DFT results

Task: estimate the r²SCAN+rVV10 with HSE06 band edges result for the point defect N_S in Ag2HgGeTe2S2 [C2, monoclinic] (in the growth that favours it most).
Answer: formation energy with the Fermi level at midgap 2.91 eV

Q: What does r²SCAN with HSE06 band edges give for F on O's site in AgPtO2 [P2/m] (site 2n at 0.41 0.5 0.77, in equilibrium with the phases into which the crystal would decompose)?
A: The formation energy with the Fermi level at midgap is 1.78 eV.

Q: What does r²SCAN+rVV10 with HSE06 band edges give for the point defect H_i in InAsSe3 [Cmc2_1, orthorhombic] (in the growth that favours it most)?
A: The formation energy with the Fermi level at midgap is 1.23 eV.

Task: estimate the r²SCAN+rVV10 with HSE06 band edges result for the point defect Br_S in HfS3 [Cmcm, orthorhombic] (site 4c at 0 0.72 0.25, in the growth that favours it most).
Answer: formation energy with the Fermi level at midgap 1.41 eV

Task: estimate the r²SCAN with HSE06 band edges result for F on S's site in TbSF [P4/nmm] (in the growth that favours it most).
Answer: formation energy with the Fermi level at midgap -0.53 eV

Q: What does r²SCAN with HSE06 band edges give for As on P's site in HgP2 [P43212] (site 8b at 0.02 0.02 0.63, in the growth that favours it most)?
A: The formation energy with the Fermi level at midgap is 0.16 eV.

Task: estimate the r²SCAN with HSE06 band edges result for the point defect V_O in Zn2OS [I-42d, tetragonal] (in the growth that favours it most) (remark: further charges may be stable).
Answer: formation energy with the Fermi level at midgap 0.95 eV

Q: What does r²SCAN+rVV10 with HSE06 band edges give for the point defect Te_i in TeSe2 [R-3m, rhombohedral] (in the growth that favours it most) (remark: further charges may be stable)?
A: The formation energy with the Fermi level at midgap is 0.47 eV.

Task: estimate the r²SCAN with HSE06 band edges result for the point defect V_B in Na2BeB2O5 [C2/c, monoclinic] (in the growth that favours it most).
Answer: formation energy with the Fermi level at midgap 3.72 eV

Task: estimate the r²SCAN+rVV10 with HSE06 band edges result for the point defect K_i in KDyS2 [R-3m, rhombohedral] (in the growth that favours it most).
Answer: formation energy with the Fermi level at midgap 1.03 eV

Q: What does r²SCAN with HSE06 band edges give for the point defect Na_i in Na2PtSe2 [Cmc2_1, orthorhombic] (in the growth that favours it most)?
A: The formation energy with the Fermi level at midgap is 1.38 eV.

Task: estimate the r²SCAN with HSE06 band edges result for the point defect V_Li in Li4WO5 [P-1, triclinic] (site 1f at 0.5 0 0.5, in the growth that favours it most).
Answer: formation energy with the Fermi level at midgap 0.70 eV

Task: estimate the r²SCAN with HSE06 band edges result for Al on In's site in InAl2P3 [Cc] (in the growth that favours it most).
Answer: formation energy with the Fermi level at midgap 0.09 eV

Q: What does r²SCAN+rVV10 with HSE06 band edges give for the point defect Mg_Y in BaY2Te4 [Pnma, orthorhombic] (site 4c at 0.06 0.25 0.39, in the growth that favours it most)?
A: The formation energy with the Fermi level at midgap is 0.18 eV.

Task: estimate the r²SCAN with HSE06 band edges result for the point defect O_P in chalcopyrite MgSiP2 (in the growth that favours it most).
Answer: formation energy with the Fermi level at midgap 2.20 eV

Q: What does r²SCAN with HSE06 band edges give for the point defect Eu_Sr in Sr2V2O7 [C2/m, monoclinic] (in the growth that favours it most)?
A: The formation energy with the Fermi level at midgap is -0.03 eV.

Q: What does r²SCAN+rVV10 with HSE06 band edges give for the point defect F_Te in GeSb2Te4 [R3m, rhombohedral] (site 3a at 0 0 0.44, in the growth that favours it most) (remark: further charges may be stable)?
A: The formation energy with the Fermi level at midgap is 1.28 eV.

Q: What does r²SCAN+rVV10 with HSE06 band edges give for the point defect O_F in GaTeF [Pm, monoclinic] (site 1a at 0.7 0 0.79, in the growth that favours it most)?
A: The formation energy with the Fermi level at midgap is 1.41 eV.

Task: estimate the r²SCAN with HSE06 band edges result for La on Sr's site in SrZrF6 [Cmme] (in the growth that favours it most) (remark: further charges may be stable).
Answer: formation energy with the Fermi level at midgap -2.17 eV

Task: estimate the r²SCAN with HSE06 band edges result for the point defect Cu_i in beta-NaBH4 [P4_2/nmc, tetragonal] (in the growth that favours it most) (remark: further charges may be stable).
Answer: formation energy with the Fermi level at midgap 1.70 eV

Task: estimate the r²SCAN+rVV10 with HSE06 band edges result for Tb on Pb's site in α-PbO [P4/nmm] (in the growth that favours it most) (remark: further charges may be stable).
Answer: formation energy with the Fermi level at midgap 1.62 eV

Task: estimate the r²SCAN+rVV10 with HSE06 band edges result for the point defect Eu_K in K4BeP2 [R-3m, rhombohedral] (site 6c at 0 0 0.21, in the growth that favours it most) (remark: further charges may be stable).
Answer: formation energy with the Fermi level at midgap 0.38 eV

Q: What does r²SCAN with HSE06 band edges give for the point defect V_C in LiB13C2 [Imma, orthorhombic] (in the growth that favours it most)?
A: The formation energy with the Fermi level at midgap is 1.64 eV.

Q: What does r²SCAN with HSE06 band edges give for the point defect O_i in SrTiO3 [Imma, orthorhombic] (in the growth that favours it most) (remark: further charges may be stable; By its imaginary polar vibration the perfect crystal would distort at 0 K, and these numbers are for the undistorted form)?
A: The formation energy with the Fermi level at midgap is 2.83 eV.